We ran DFT-PBEsol on nickel cobalt sulfide (space group #227) and found that its unit cell volume (56 atoms) is 777.7 Å³ and its volume per atom is 13.89 Å³.
When CsRbAuP (cesium rubidium gold phosphide) (space group #40) is calculated with DFT-PBEsol, the unit cell volume is 511.6 Å³ and the number of atoms in the cell is 16.
We ran PET-OMat-S (machine-learned potential) on BaPbTi2O6 (space group Fm-3m) and found that its conventional cell volume (Z = 4) is 512.8 Å³.
We ran r2SCAN+rVV10 on La4IrTe3 (lanthanum iridium telluride) (space group #65) and found that its unit-cell volume (16 atoms) is 519.4 Å³.
When Ba6S15SeV4 (space group #160) is calculated with DFT (r2SCAN), the unit cell volume (hexagonal axes, 78 atoms) is 2065 Å³.
When Sr2MgBr6 (strontium magnesium bromide) (space group #14) is calculated with r2SCAN+rVV10, the unit cell volume is 529.2 Å³, the number of atoms in the cell is 18 and the volume per atom is 29.40 Å³.
We ran rVV10 on Br3FH2Sc2 (space group #156) and found that its unit cell volume is 137.4 Å³ and its number of atoms in the cell is 8.
When As2B4InP3 (space group #160) is calculated with DFT (LDA), the unit-cell volume (hexagonal axes, 30 atoms) is 430.9 Å³.
When HZO (space group #115) is calculated with DFT-PBE, the volume of the conventional unit cell (6 atoms) is 68.31 Å³.
When molybdenum is calculated with DFT-PBEsol, the cell volume V is 30.56 Å³ and the number of atoms in the cell is 2.
When cubic europium difluoride is calculated with DFT-PBE, the unit cell volume is 203.0 Å³ and the number of atoms in the cell is 12.
When Pt3NiAl4 intermetallic (space group #146) is calculated with DFT-PBEsol, the volume of the conventional unit cell (hexagonal axes, Z = 3) is 333.5 Å³.
When Sc3PdAl2 intermetallic (space group #123) is calculated with DFT (r2SCAN), the unit cell volume (Z = 1) is 112.8 Å³.
We ran DFT (r2SCAN) on Mg3La3Pt2Pd intermetallic (space group #189) and found that its volume of the conventional unit cell is 212.7 Å³ and its number of formula units Z is 1.
When TaCu (space group P4/mmm) is calculated with PET-OMAD-S (machine-learned potential), the volume of the unit cell is 29.00 Å³, the number of atoms in the cell is 2 and the volume per atom is 14.50 Å³.
We ran DFT-PBEsol on TaC2 (space group P6/mmm) and found that its unit cell volume is 26.78 Å³ and its number of atoms in the cell is 3.